1. Pd5CuAu2 in I4/mmm: DFT (r2SCAN) E_hull 8 meV/atom, cohesive energy 3.98 eV per atom, density of states at the Fermi level 0.77 per eV per atom, unrenormalised electronic heat capacity coefficient 14.56 mJ/(mol K²), density 13.54 g/cc, formation energy E_f calculated with spin–orbit coupling (SOC) -0.086 eV per atom
2. MnRh3 in Pm-3m: DFT (r2SCAN) E_hull 6 meV/atom, cohesive energy 5.11 eV per atom, density of states at the Fermi level 1.02 per eV per atom, unrenormalised electronic heat capacity coefficient 9.60 mJ/(mol K²), density 11.01 g/cc
3. Sc3MgO in Cmcm: DFT (r2SCAN) E_hull 58 meV/atom, cohesive energy 4.59 eV per atom, density of states at the Fermi level 0.65 per eV per atom, unrenormalised electronic heat capacity coefficient 7.65 mJ/(mol K²), density 3.16 g/cc
4. Sc2Zr2Co3 in I213: DFT (r2SCAN) E_hull 193 meV/atom, cohesive energy 4.91 eV per atom, density of states at the Fermi level 0.70 per eV per atom, unrenormalised electronic heat capacity coefficient 11.55 mJ/(mol K²), density 6.19 g/cc
5. MgTi8S16 in P-3m1: r2SCAN+rVV10 E_hull 0.0 meV/atom, cohesive energy 5.18 eV per atom, density of states at the Fermi level 0.43 per eV per atom, unrenormalised electronic heat capacity coefficient 25.5 mJ/(mol K²), density 3.21 g/cc
6. Sc4Mg5Zr4 in I4/m: DFT (r2SCAN) E_hull 67 meV/atom, cohesive energy 3.63 eV per atom, density of states at the Fermi level 0.86 per eV per atom, unrenormalised electronic heat capacity coefficient 26.3 mJ/(mol K²), density 3.62 g/cc
7. MnFe3Co4 in Im-3m: DFT (r2SCAN) E_hull 0.0 meV/atom, cohesive energy 4.75 eV per atom, density of states at the Fermi level 0.17 per eV per atom, unrenormalised electronic heat capacity coefficient 3.20 mJ/(mol K²), density 8.27 g/cc
8. ScRuRh2B in P4/mmm: DFT (r2SCAN) E_hull 86 meV/atom, cohesive energy 6.13 eV per atom, density of states at the Fermi level 0.45 per eV per atom, unrenormalised electronic heat capacity coefficient 5.25 mJ/(mol K²), density 8.80 g/cc